Task: estimate the r2SCAN meta-GGA result for GaBiCa2O6 [No. 146].
Answer: total magnetic moment 0.00 μB per formula unit

Task: estimate the GGA-PBEsol result for Pt2MnZr [No. 139] (remark: other calculations of this phase find no net moment).
Answer: total magnetic moment 3.44 μB per formula unit

Task: estimate the r2SCAN+rVV10 result for ReInO4F2 [No. 2].
Answer: total magnetic moment 0.00 μB per formula unit

Task: estimate the r2SCAN meta-GGA result for Nd2La4O9 [No. 12] (remark: 4f moments left out).
Answer: total magnetic moment 0.00 μB per formula unit

Task: estimate the r2SCAN meta-GGA result for NiCaGe3 [No. 107].
Answer: total magnetic moment 0.00 μB per formula unit

Q: What does HSEsol give for lithiophilite (lithium manganese phosphate) (remark: in its own antiferromagnetic order)?
A: The total magnetic moment is 0.00 μB per formula unit.

Q: What does r2SCAN+rVV10 give for K2BaCe2As4 [R-3m]?
A: The total magnetic moment is 0.00 μB per formula unit.

Task: estimate the BLYP result for AlTiSb2 [No. 115] (remark: another spin order may be lower).
Answer: total magnetic moment 0.98 μB per formula unit

Task: estimate the GGA-PBEsol result for Ir3Co4Ru [No. 47] (remark: another spin order may be lower).
Answer: total magnetic moment 3.61 μB per formula unit

Q: What does r2SCAN meta-GGA give for Y2MnNi3 [P-3m1]?
A: The total magnetic moment is 0.00 μB per formula unit.

Task: estimate the r2SCAN meta-GGA result for In5MnSc [No. 123].
Answer: total magnetic moment 0.00 μB per formula unit

Task: estimate the r2SCAN+rVV10 result for Sb3S4 [No. 14].
Answer: total magnetic moment 0.00 μB per formula unit

Q: What does r2SCAN+U give for Li2WF6 [P42/mnm] (remark: the magnetic order is undecided)?
A: The total magnetic moment is 2.00 μB per formula unit.

Q: What does r2SCAN+rVV10 give for SnFr4Te4 [No. 121]?
A: The total magnetic moment is 0.00 μB per formula unit.

Q: What does HSE06+D3 give for HfGeTe4 [No. 36]?
A: The total magnetic moment is 0.00 μB per formula unit.

Q: What does r2SCAN meta-GGA give for CdRb4Cl6 [No. 167]?
A: The total magnetic moment is 0.00 μB per formula unit.

Q: What does r2SCAN+U give for Np3AcTl4O12 [No. 12]?
A: The total magnetic moment is 0.00 μB per formula unit.

Task: estimate the r2SCAN meta-GGA result for Pb5Pd3Cs [No. 191].
Answer: total magnetic moment 0.00 μB per formula unit

Task: estimate the r2SCAN+rVV10 result for AlZn3As3 [No. 115].
Answer: total magnetic moment 0.00 μB per formula unit

Task: estimate the r2SCAN meta-GGA result for rhombohedral gallium fluoride.
Answer: total magnetic moment 0.00 μB per formula unit

Q: What does GGA-PBE give for Mg2Si [I4/mmm]?
A: The total magnetic moment is 0.00 μB per formula unit.

Task: estimate the LDA+U result for CrCaF6 [No. 148].
Answer: total magnetic moment 2.0 μB per formula unit

Q: What does r2SCAN meta-GGA give for Cs2LiMn3F12 [R-3m] (remark: another spin order may be lower)?
A: The total magnetic moment is 4.00 μB per formula unit.

Q: What does GGA-PBEsol give for MnFe2CuN [P4/mmm]?
A: The total magnetic moment is 5.13 μB per formula unit.

Q: What does r2SCAN+rVV10 give for ZnAuTi2Sb3 [No. 8]?
A: The total magnetic moment is 0.00 μB per formula unit.

Task: estimate the r2SCAN meta-GGA result for Ce4NS3Cl3 [Cmc21].
Answer: total magnetic moment 2.00 μB per formula unit

Task: estimate the r2SCAN meta-GGA result for Mg2Tm [No. 63] (remark: 4f moments left out; the magnetic order is undecided).
Answer: total magnetic moment 0.3 μB per formula unit

Q: What does r2SCAN meta-GGA give for B2S3 [Cmcm]?
A: The total magnetic moment is 0.00 μB per formula unit.

Task: estimate the r2SCAN+rVV10 result for CrAlCoBSe6 [No. 2] (remark: the magnetic order is undecided).
Answer: total magnetic moment 2.92 μB per formula unit

Q: What does r2SCAN+rVV10 give for ε-nickel nitride?
A: The total magnetic moment is 0.00 μB per formula unit.

Task: estimate the GGA-PBE result for CoIrRu2 [No. 156] (remark: another spin order may be lower).
Answer: total magnetic moment 1.62 μB per formula unit

Task: estimate the HSE06 hybrid DFT result for SnIrBaO6 [No. 149] (remark: not the ground state).
Answer: total magnetic moment 3.00 μB per formula unit